First-principles data

Q: What does PBEsol give for YMg$_2$N in R$\bar{3}$m?
A: The unit-cell volume (hexagonal axes) is 224.7 Å³ and the number of atoms in the cell is 12.

Task: estimate the PET-OMAD-S (machine-learned potential) result for GaZn$_2$CuS$_4$ in I$\bar{4}$.
Answer: unit-cell volume (Z = 2) 299.6 Å³

Q: What does vdW-DF2 give for molybdenum sesquisulfide (Mo$_2$S$_3$) in P2$_1$/m?
A: The unit-cell volume is 185.0 Å³, the number of formula units Z is 2 and the volume per atom is 18.50 Å³.

Task: estimate the r2SCAN result for Ca$_3$Sr$_2$Ba$_4$ in C2/m.
Answer: unit-cell volume 999.3 Å³ and number of atoms in the cell 18

Q: What does LDA give for MnPtGe in P63/mmc?
A: The unit-cell volume (Z = 2) is 83.33 Å³.

Q: What does HSE06 give for Ba3Hf2ZrP6 in C2/m?
A: The unit-cell volume (Z = 2) is 589.3 Å³.

Task: estimate the r2SCAN result for Mn3Ge2Sb8 in R-3.
Answer: unit-cell volume (hexagonal axes, Z = 3) 1015 Å³

Q: What does r²SCAN+rVV10 give for SrLaO$_4$ in Amm2?
A: The unit-cell volume is 196.3 Å³ and the number of formula units Z is 2.

Task: estimate the PBEsol result for sodium zinc phosphate (NaZnPO$_4$) in I$\bar{4}$.
Answer: unit-cell volume 186.6 Å³ and number of atoms in the cell 14

Q: What does r2SCAN give for Mo$_8$ZnCa$_7$O$_{32}$ in P1?
A: The unit-cell volume (Z = 1) is 613.9 Å³.

Q: What does PET-OMAD-S (machine-learned potential) give for L12 SnPd$_3$ in Pm$\bar{3}$m?
A: The unit-cell volume (Z = 1) is 62.67 Å³.

Q: What does r²SCAN+rVV10 give for PuScBa$_2$S$_6$ in P2$_1$/c?
A: The unit-cell volume is 510.8 Å³ and the number of atoms in the cell is 20.

Task: estimate the r2SCAN result for IrAl in P213.
Answer: unit-cell volume (8 atoms) 111.8 Å³ and volume per atom 13.98 Å³

Q: What does LDA give for Co$_2$Ta in Fd$\bar{3}$m (remark: doubtful)?
A: The unit-cell volume (Z = 8) is 285.9 Å³.

Task: estimate the MACE-MPA-0 (machine-learned potential) result for AlMn$_2$ in I4/mmm.
Answer: unit-cell volume 70.02 Å³ and number of formula units Z 2

Task: estimate the r2SCAN result for PtPdSrBaH$_8$ in Cm.
Answer: unit-cell volume (24 atoms) 319.1 Å³